Within DFT (LDA), TaTl2CsO4 (Cm) is found to have an electron band mass of 0.91 m_e.
Within hybrid DFT (HSE06), the point defect N_Se in ZnErCsSe3 (Cmcm) (4c (0, 0.95, 0.25)) (remark: further charges may be stable; 4f levels left out) is found to have an acceptor ionization energy (0/1-) of 0.31 eV and a (0/1-) defect level below the bottom of the conduction band of 2.74 eV.
Within DFT (r2SCAN), SrMnPuO6 (P-31c) is found to have a basal-plane hole effective mass of 11 m_e.
Within r2SCAN+rVV10, PaTl2Br4Cl2 (C2/m) is found to have an abs(m_spin) on Pa (SOC) of 0.84 Bohr magnetons and a total m_s (with SOC) of 0.93 μB per formula unit.
Within hybrid DFT (HSE06), ordered LiIn0.5Ga0.5S2 (I-4) is found to have a calculated minimum direct band gap of 3.68 eV and a calculated fundamental gap including spin–orbit effects of 3.67 eV.
FeIn(BO3)2 (R-3) was studied in r2SCAN+U, where its one-dimensional rms displacement of Fe atoms at 0 K equals 0.038 Å, its one-dimensional rms displacement of In atoms at 0 K equals 0.032 Å, its one-dimensional rms displacement of B atoms at 0 K equals 0.050 Å and its one-dimensional rms displacement of O atoms at 0 K equals 0.053 Å.
Within hybrid DFT (HSE06), Ti2PaLi2S6 (C2/m) is found to have a calculated minimum direct band gap of 0.42 eV.
Within r2SCAN+rVV10, AlSr2SiP (P21/m) is found to have an electron effective mass for density of states calculations of 1.7 m_e, a conduction band effective density of states N_c at 300 K of 5.4e+19 cm^-3, an energy difference between the first and second conduction bands of 0.00 eV, a hole effective mass m_h* of 0.32 m_e, a DOS effective mass m*_DOS (holes) of 0.57 m_e and an effective density of states in the valence band at 300 K of 1.1e+19 cm^-3.
Within a model fitted to full electron-phonon transport (PBEsol, on bands fitted to HSE06's, with spin-orbit coupling), ZnSiAsP (Cc) (carriers: electrons) is found to have a peak directionally averaged thermoelectric power factor for electrons, predicted by a model fit to full matrix elements of 21 μW/(cm K²).
The (111) surface of HoSe2 (P4/nmm) (ending in Ho over Se) was studied in DFT (r2SCAN), where its perpendicular relaxation of the outermost holmium atoms away from the slab's central plane equals -0.36 Å.
RuCdRbBr6 (C2) was studied in r2SCAN+rVV10, where its calculated minimum direct band gap equals 0.59 eV.
Be2MgTe3 (Cc) was studied in DFT (r2SCAN), where its calculated minimum direct band gap equals 2.79 eV.